compound & symmetry & functional & result \\
\hline
Na4Mg5Se5Cl4 & I4/mmm & r2SCAN & unit cell volume 757.4 Å³; number of atoms in the cell 36 \\
Sr2HfPbO6 & Pmm2 & PBEsol & unit cell volume (10 atoms) 144.9 Å³ \\
Zn7SSe6 & Imm2 & PBE+D3(BJ) & unit cell volume (Z = 2) 635.3 Å³ \\
Ga2AlN3 & P6_3mc & PBE & unit cell volume 136.6 Å³; number of atoms in the cell 12 \\
LaIrIn & P-62m & r2SCAN & unit cell volume 209.4 Å³; number of formula units Z 3; volume per atom 23.27 Å³ \\
CaCo3Ti4O12 & Im-3 & PBE+U & unit cell volume (Z = 2) 421.6 Å³; volume per atom 10.54 Å³ \\
Co(CH4N2S)2(SCN)2 & P-1 & r²SCAN+rVV10 & unit cell volume 270.2 Å³; number of atoms in the cell 23; volume per atom 11.75 Å³ \\
MgScPtAu & F-43m & r2SCAN & unit cell volume (16 atoms) 279.8 Å³; volume per atom 17.49 Å³ \\